formula & space group & case & functional & result \\
\hline
orthorhombic KTlC₄ & Immm & - & r2SCAN+rVV10 & smallest principal plasma frequency ħω_p 0.26 eV; solar absorptance of a flat surface 37 %; negative of the ratio of the real to the imaginary part of the permittivity at 633 nm 0.95; reflectivity R(λ = 633 nm) 70 %; reflectance difference between polarizations at 633 nm 58 points \\
tetragonal NaBeAs₂ & P4/nmm & - & r2SCAN+rVV10 & smallest principal plasma frequency ħω_p 0.25 eV; solar absorptance of a flat surface 37 %; negative of the ratio of the real to the imaginary part of the permittivity at 633 nm 1.56; reflectivity R(λ = 633 nm) 63 %; light transmittance τ_v of a layer of thickness 10 nm under daylight illumination 62 %; reflectance difference between polarizations at 633 nm 60 points \\
ZrCl2F & Cmcm & - & r2SCAN meta-GGA & smallest principal plasma frequency ħω_p 0.03 eV; solar absorptance of a flat surface 69 %; negative of the ratio of the real to the imaginary part of the permittivity at 633 nm 0.00; reflectivity R(λ = 633 nm) 36 %; light transmittance τ_v of a layer of thickness 10 nm under daylight illumination 99 % \\
cubic Li₂ZnAl & F4̄3m & - & r2SCAN meta-GGA & smallest principal plasma frequency ħω_p 7.22 eV; solar absorptance of a flat surface 29 %; negative of the ratio of the real to the imaginary part of the permittivity at 633 nm 2.05; reflectivity R(λ = 633 nm) 68 %; light transmittance τ_v of a layer of thickness 10 nm under daylight illumination 73 %; reflectance difference between polarizations at 633 nm 0 points \\
V3Si2 & P4/mbm & wavelength: 633, thickness: 10 & GGA-PBEsol & smallest principal plasma frequency ħω_p 2.69 eV; ω_p,mid/ω_p,max (principal values) 1; reflectivity R(λ = 633 nm) 51 %; negative of the ratio of the real to the imaginary part of the permittivity at 633 nm 0.00; CIELAB L* 77; color coordinate a* -1 \\
monoclinic NaMo₂S₄ & C2/m & - & r2SCAN meta-GGA & smallest principal plasma frequency ħω_p 0.31 eV; solar absorptance of a flat surface 69 %; negative of the ratio of the real to the imaginary part of the permittivity at 633 nm 0.00; reflectivity R(λ = 633 nm) 31 %; light transmittance τ_v of a layer of thickness 10 nm under daylight illumination 49 %; reflectance difference between polarizations at 633 nm 14 points \\
half-Heusler MgPtSn & - & wavelength: 633, thickness: 10 & GGA-PBE & smallest principal plasma frequency ħω_p 7.01 eV; spectral width of the transparent region above the lowest plasmon frequency 0.00 eV; reflectivity R(λ = 633 nm) 82 %; negative of the ratio of the real to the imaginary part of the permittivity at 633 nm 2.66; CIELAB L* 84; color coordinate a* 6 \\
cubic LiMg₃Pd₄Sb₄ & P4̄3m & - & r2SCAN meta-GGA & smallest principal plasma frequency ħω_p 6.21 eV; solar absorptance of a flat surface 30 %; negative of the ratio of the real to the imaginary part of the permittivity at 633 nm 3.43; reflectivity R(λ = 633 nm) 82 %; light transmittance τ_v of a layer of thickness 10 nm under daylight illumination 84 % \\
Zr₂InC MAX phase & P6₃/mmc & wavelength: 633, thickness: 10 & GGA-PBE & smallest principal plasma frequency ħω_p 1.78 eV; reflectivity R(λ = 633 nm) 53 %; negative of the ratio of the real to the imaginary part of the permittivity at 633 nm 0.00; CIELAB L* 77; color coordinate a* -1; CIE b* 6 \\
Nb2PTe2 & R-3m & wavelength: 633, thickness: 10 & r2SCAN+rVV10 & smallest principal plasma frequency ħω_p 0.66 eV; reflectivity R(λ = 633 nm) 46 %; negative of the ratio of the real to the imaginary part of the permittivity at 633 nm 0.00; CIELAB L* 76; color coordinate a* -3; CIE b* 4 \\
ScCBr & C2/m & - & r2SCAN+rVV10 & smallest principal plasma frequency ħω_p 0.46 eV; solar absorptance of a flat surface 56 %; negative of the ratio of the real to the imaginary part of the permittivity at 633 nm 0.00; reflectivity R(λ = 633 nm) 37 % \\
orthorhombic KZnAl₃Ge & Cmcm & wavelength: 633, thickness: 10 & GGA-PBE & smallest principal plasma frequency ħω_p 1.61 eV; reflectivity R(λ = 633 nm) 64 %; negative of the ratio of the real to the imaginary part of the permittivity at 633 nm 0.00; CIELAB L* 88; color coordinate a* -3; CIE b* -5 \\